compound	symmetry	case	functional	remark	result	measured
SrZrCu₄Al₂	P6̄m2, hexagonal	-	DFT-r2SCAN	-	Zr 4d orbital occupancy per atom 3.4; centre of gravity of the occupied Zr 4d states with respect to the Fermi energy -2.44 eV; Cu 3d orbital occupancy per atom 9.7; centre of gravity of the occupied Cu 3d states with respect to the Fermi energy -3.39 eV; Al 3p orbital occupancy per atom 2.8; centre of gravity of the occupied Al 3p states with respect to the Fermi energy -2.78 eV	-
Zr₄Ni₇Ge₆	Im3̄m, cubic	-	DFT-r2SCAN	-	reflectivity (450 nm) 46 %; reflectivity (550 nm) 49 %; reflectivity (633 nm) 52 %; reflectivity (650 nm) 53 %	-
Ba₃Al₂Sn₂	Immm, orthorhombic	-	r2SCAN+rVV10	-	total magnetic moment per atom 0.00 μB/atom	-
SrCa₂Se₃	P3̄m1, trigonal	600 K	r2SCAN+rVV10	-	50% thermal conductivity accumulation frequency at 100 nm grain size 85 cm⁻¹; 90% thermal conductivity accumulation frequency at 100 nm grain size 133 cm⁻¹	-
Ca4CuIn	C2/c	-	DFT-r2SCAN	-	ωp 2.43 eV; Fermi-surface rms average of vF 3.40 ×10⁵ m/s; product of electrical resistivity ρ and carrier mean free path λ 31.1 ×10⁻¹⁶ Ω m²; lowest plasma frequency ωp 2.37 eV; ħω_p (max) 2.56 eV; resistivity–mean free path product along the best axis 28.6 ×10⁻¹⁶ Ω m²	-
rhombohedral KNbO₃	R3m, rhombohedral	-	DFT-PBEsol	-	εs 45.7	KNbO3 (perovskite, Amm2): static permittivity = 700 (298 K)
CoPd	-	(0001) film, approx. thickness: 8 Å, orientation: {111} (parent cubic basis), substitution: Pt for outermost Pd	DFT-HSE06	doubtful: the run may have ended in a false, metastable or unconverged electronic or spin state	total magnetic moment per atom 1.13 μB/atom	-
BeAl₂Ge₂As₄	R3̄m, rhombohedral	-	r2SCAN+rVV10	-	theoretical density 4.49 g cm⁻³; decomposition energy (negative if stable) 315 meV/atom; E_coh 3.59 eV atom⁻¹; electronic density of states at the Fermi level N(EF) 0.13 per eV per atom	-
Ba4In2Te2Se5	P4/mbm	N on Te's site	r2SCAN+rVV10 with HSE06 band edges	-	E(+/0) - E_VBM 0.25 eV; E_CBM - E(+/0) 2.42 eV; E(0/-) - E_VBM 1.16 eV; E_CBM - E(0/-) 1.50 eV	-
Ta6S	P-1	at 600 K	DFT-r2SCAN	metallic, and in good metals electrons carry most of the heat; the lattice part leaves out scattering by electrons, so may be too high	intragrain lattice thermal conductivity along a for a grain size of 100 nm 2.8 W/mK; single-grain lattice thermal conductivity κl (b axis, 100 nm grain) 2.4 W/mK; intragrain lattice thermal conductivity along c for a grain size of 100 nm 2.2 W/mK	-
glassy Si₀.₆B₀.₂₅Ca₀.₁₅O₁.₄₀₉N₀.₂₁₁	-	-	DFT-r2SCAN	a learned potential made the glass	ε(0) 6.053	-
3R-AgFeO₂	-	-	r2SCAN+U	-	largest local moment 4.01 μB; net magnetization 0.00 T; magnetic energy difference ΔE = E_other − EFM (lowest-energy other order) -12 meV per magnetic atom	-
a-SiO₂/largely crystalline HfO₂ with a mixed SnO_x–AlO_x layer (75% Sn, 25% Al)	-	-	r2SCAN with HSE06's opening	a learned potential made the glass	theoretical slab bandgap 3.709 eV	-
K₄CaNp₃O₁₂	Im3̄m, cubic	-	DFT-r2SCAN	-	elastic tensor component C11 223 GPa; elastic tensor component C12 47.7 GPa; elastic tensor component C44 42.1 GPa	-
Y₂CoIr₂Pd	C2/m, monoclinic	-	HISS	not the ground state	total magnetic moment per atom 0.41 μB/atom	-
C	Fmmm, orthorhombic	-	r2SCAN+rVV10	-	single-layer strain on separation from the parent crystal 0.0 %; interlayer d-spacing of the bulk 3.37 Å; shortest interlayer contact 3.44 Å	-